Simulation summary

With r²SCAN+rVV10, we obtain for Rb2KSbBr6 (#14) a hull distance of 16 meV/atom, an E_coh of 2.91 eV per atom, a crystallographic density Dx of 3.69 g/cm^3 and a formation energy with SOC of -1.477 eV per atom. With DFT (r2SCAN), we obtain for CaV2B6 (#71) a calcium 3d density of states at the Fermi energy per eV per calcium atom of 0.23, a vanadium 3d density of states at the Fermi energy per eV per vanadium atom of 0.93 and a boron 2p density of states at the Fermi energy per eV per boron atom of 0.10. Calculations on LaMgAu4In2 (#166) with DFT (r2SCAN) yield an interband imaginary permittivity ε″ at 0.5 eV of 79, an interband imaginary permittivity ε″ at 0.75 eV of 60, an interband imaginary permittivity ε″ at 1 eV of 46, an interband imaginary permittivity ε″ at 1.25 eV of 36, an interband imaginary permittivity ε″ at 1.5 eV of 24 and an interband imaginary permittivity ε″ at 2 eV of 18. Calculations on Cs2PdI2Cl2 (Cmmm) with r²SCAN+rVV10 yield an electron density-of-states effective mass of 1.5 m0, an effective density of states in the conduction band at 300 K of 4.5e+19 per cm³, an energy separation to the next conduction band of 3.20 eV, an effective hole mass of 2.1 m0, a valence band DOS mass of 2.2 m0 and a hole effective density of states (Nv) at 300 K of 8.3e+19 per cm³. With optPBE-vdW, we obtain for TiCoNiZn (#22) a theoretical Eg of 0.0 eV. Calculations on SrRu2As2 (#139) with DFT (PBEsol) yield an E_f of -0.7 eV per atom. With hybrid DFT (HSE06), we obtain for a defect pair of B on the Si site and Ga on the Si site in 4H-carborundum an E(−/0) - E_VBM of 0.45 eV, an E_CBM - E(−/0) of 2.69 eV, an E(2−/−) - E_VBM of 0.98 eV and an E_CBM - E(2−/−) of 2.16 eV. Calculations on the oxygen 1s core state in Sn2O(CO3) (#19) (reference: IrO2, in space group 136) with DFT (r2SCAN) yield a binding energy EB (E_VBM = 0) of 530.16 eV, a core-level shift of 0.16 eV, an initial-state shift of -1.72 eV and a final-state contribution to the core-level shift of 1.88 eV. With r²SCAN + spin-orbit coupling, we obtain for Ga7S10 (#155) a hole-band spin splitting of 5 meV and a conduction-band spin splitting Δc of 17 meV. With DFT (r2SCAN), we obtain for PbBrF (P4/nmm) a percent change in lattice parameter a per 1% change in volume of 0.01 and an axial strain εc (%) at a volume strain of 1% of 0.97. With r²SCAN+rVV10, we obtain for CuSb (P4/nmm) (no spin) a crystallographic density Dx of 7.22 g/cm^3, an E_coh of 3.30 eV per atom and a density of states at the Fermi energy of 0.369 per eV per atom. Calculations on C migration by the vacancy mechanism in BN (zinc-blende, on N's site, paired with a vacancy of N, charge 0) with CCSD(T) embedded in RPA+ (remark: this method missed its lab check) yield a migration energy for three-dimensional diffusion of 7.33 eV. Calculations on Fe13Ge3 (Pm-3m) with DFT (r2SCAN) yield a magnetization M of 2.1 μB/atom. Calculations on K2Cu2MnTe4 (#12) with r²SCAN+rVV10 yield a magnitude of the Mn spin magnetic moment with spin-orbit coupling of 4.12 μB and a net spin moment with SOC of 3.78 μB per formula unit. With DFT (r2SCAN), we obtain for AgInSn (#46) an unscreened Drude plasma frequency ħω_p of 7.02 eV, a lowest principal unscreened plasma frequency of 6.80 eV, an energy of the lowest-lying plasmon of 12.22 eV, a Q_LSP (−ε′/ε″) at 633 nm of 1.1, a fraction of incident sunlight absorbed by an opaque specimen of 19 % and a visible transmittance T_vis at a film thickness of 10 nm of 16 %. Calculations on Ti2V2Zn (I4/mmm) with DFT (r2SCAN) yield an unscreened Drude plasma frequency ħω_p of 3.03 eV, an energy of the lowest-lying plasmon of 17.27 eV, a fraction of incident sunlight absorbed by an opaque specimen of 43 %, a visible transmittance T_vis at a film thickness of 10 nm of 20 % and a mean imaginary dielectric constant ε₂ due to interband transitions at wavelengths of 800 to 2500 nm of 35.